DFT results

wurtzite ZnSe in P63mc by SevenNet-0 (machine-learned potential) → unit cell volume 94.80 Å³, number of atoms in the cell 4
zircon O<sub>4</sub>TbV by HSEsol → cell volume V (Z = 4) 313.7 Å³